crystal & space group & system & theory & remark & result & experiment \\
\hline
K$_2$Si$_4$O$_9$ (potassium tetrasilicate) & P6$_3$/m, #176 & - & BEEF-vdW & - & formation energy from the elements -2.62 eV/atom & K2Si4O9 (triclinic, P-1): formation enthalpy = -4315.8 kJ/mol (298 K) \\
SiSe$_2$ (silicon(IV) selenide) & I4/mcm, #140 & O replacing Se ($\mathrm{O_{Se}}$), at the chemical potential limit most favorable to the defect & r2SCAN+rVV10 with HSE06 band edges & - & defect formation energy ΔH$_D$,q (q = 0, E$_F$ = E$_V$) 1.06 eV & - \\
SnSiGe$_2$ & P3m1, #156 & - & PET-OMat-S (machine-learned potential) & - & lowest zone-centre optic mode frequency (negative when imaginary) 32.85 cm⁻¹ & - \\
half-Heusler PdErSb & - & - & r2SCAN + SOC & The undoped crystal's own electrons and holes change the coefficient by 10 μV/K or more up to 10¹⁸ per cm³ at 300 K, up to 10¹⁹ at 600 K and up to 10²⁰ at 900 K, and the second set's often at heavier doping and lower temperature too. Those values hang on the gap, and on giving electrons and holes the same relaxation time. In the DFT code and without spin-orbit coupling, HSE06 gives these bands a gap of 0.43 eV & S$_{undoped}$(300 K) 112 μV K⁻¹; S$_{undoped}$(600 K) 40 μV K⁻¹; S$_{undoped}$(900 K) 20 μV K⁻¹ & - \\
LaPdBi & F-43m & N on Bi's site, in the growth that favours it most & r2SCAN+rVV10 with HSE06 band edges & - & defect formation energy ΔH$_D$,q (q = +1, E$_F$ = E$_V$) 4.23 eV; defect formation energy ΔH$_D$,q (q = 0, E$_F$ = E$_V$) 3.23 eV & - \\
Al$_2$PtPdLaAg & P2/m, #10 & (1,1) superlattice & r2SCAN+SOC & - & average volume per atom 19.4 Å^3/atom & - \\
GaCoZr$_2$ & P2$_1$/m, #11 & - & MVS & - & density of states N(E) averaged over approximately E$_F$ ± 0.2 eV 0.658 states/eV per atom & - \\
InRhTm$_4$ & F-43m, #216 & - & DFT-r2SCAN & - & Fermi-level DOS projected onto Tm 5d orbitals (per eV per Tm atom) 0.43; Fermi-level DOS projected onto Rh 4d orbitals (per eV per Rh atom) 0.11; Fermi-level DOS projected onto In 5s orbitals (per eV per In atom) 0.006; Fermi-level DOS projected onto In 5p orbitals (per eV per In atom) 0.17 & - \\
HgCN$_2$ (mercuric cyanamide) & P2$_1$/c, #14 & - & DD-r2SCANH & - & calculated bandgap energy 3.88 eV & - \\
IrGaFeO$_6$ & P-31c, #163 & - & r2SCAN+U & - & bulk modulus B$_0$ 191 GPa & - \\
β-bismuth fluoride & - & - & DFT-r2SCAN & - & valence-band Fröhlich constant 9.80; effective LO phonon energy ħω_LO 51 meV & - \\
Ni$_5$SiP & P4/mmm, #123 & - & DFT-r2SCAN & - & Fermi-level DOS projected onto Ni 3d orbitals (per eV per Ni atom) 0.62; Fermi-level DOS projected onto Si 3p orbitals (per eV per Si atom) 0.45; Fermi-level DOS projected onto P 3p orbitals (per eV per P atom) 0.31 & - \\
Ga$_5$Cu$_2$Ba & Immm, #71 & (010) face, slab thickness = 7.1 Å & HSE12s & doubtful: it includes the strain energy of another functional's geometry & surface formation energy 0.90 J m-2 & - \\
Rh$_7$La$_3$P$_2$ & Cmmm, #65 & - & DFT-r2SCAN & - & closest Rh–P contact distance 2.31 Å; closest La–Rh contact distance 2.90 Å & - \\
Pd$_{12}$ZrY$_3$ & P4/mmm, #123 & - & DFT-r2SCAN & - & ε$_2$^inter(0.5 eV) 15; ε$_2$^inter(0.75 eV) 4.0; ε$_2$^inter(1 eV) 4.6; ε$_2$^inter(1.25 eV) 7.5; ε$_2$^inter(1.5 eV) 5.8; ε$_2$^inter(2 eV) 25 & - \\
AgTmSe$_2$ & P2$_1$2$_1$2$_1$, #19 & evaluated at temperature T = 300 K & DFT-r2SCAN & - & a-axis lattice thermal conductivity 0.89 W/(m·K); phonon thermal conductivity along b 0.79 W/(m·K); c-axis lattice thermal conductivity 0.90 W/(m·K) & - \\